First-principles data

We ran r2SCAN on Pd2Cu5Au5 (space group C2/m) and found that its ρλ along the worst axis is 15.2 ×10⁻¹⁶ Ω m².
We ran r2SCAN on La2Mg12Ag5 (space group R-3m) and found that its ρλ along the worst axis is 22.3 ×10⁻¹⁶ Ω m².
When CrNi2B4 (space group Immm) is calculated with r2SCAN, the ρλ along the worst axis is 28.3 ×10⁻¹⁶ Ω m².
When La3Ni (space group Pnma) is calculated with r2SCAN, the ρλ along the worst axis is 30.1 ×10⁻¹⁶ Ω m².
We ran r2SCAN on CoGaSn (space group I4/mmm) and found that its ρλ along the worst axis is 32.5 ×10⁻¹⁶ Ω m².
We ran r2SCAN on Pd5PtAg4 (space group P4/mmm) and found that its ρλ along the worst axis is 17.3 ×10⁻¹⁶ Ω m² and its charge-current spin polarization Pj is 24 %.
When Sr2PdPt3Bi4 (space group P-4m2) is calculated with r2SCAN+rVV10, the ρλ along the worst axis is 46.1 ×10⁻¹⁶ Ω m².
We ran r2SCAN+rVV10 on La4As2PSe (space group P2/m) and found that its ρλ along the worst axis is 31.8 ×10⁻¹⁶ Ω m².
When La4RuAu (space group C2/c) is calculated with r2SCAN, the ρλ along the worst axis is 34.1 ×10⁻¹⁶ Ω m² and the charge-current spin polarization Pj is -5 %.
We ran r2SCAN on Zr4AuGaC2 (space group P-6m2) and found that its ρλ along the worst axis is 34.1 ×10⁻¹⁶ Ω m².
When TaRu2Zn (space group P4/mmm) is calculated with r2SCAN, the ρλ along the worst axis is 13.0 ×10⁻¹⁶ Ω m².
We ran r2SCAN+rVV10 on AuBi2As (space group R-3m) and found that its ρλ along the worst axis is 8.98 ×10⁻¹⁶ Ω m².
When Zr3Co3Ge3H2 (space group P-62m) is calculated with r2SCAN, the ρλ along the worst axis is 53.1 ×10⁻¹⁶ Ω m².
We ran r2SCAN on Nb6O13 (space group C2/m) and found that its ρλ along the worst axis is 246 ×10⁻¹⁶ Ω m².
When FeAgZn4 (space group P4/mmm) is calculated with r2SCAN, the ρλ along the worst axis is 11.6 ×10⁻¹⁶ Ω m² and the charge-current spin polarization Pj is 57 %.
When Cr4Rh7Pt (space group P-1) is calculated with r2SCAN, the ρλ along the worst axis is 22.8 ×10⁻¹⁶ Ω m².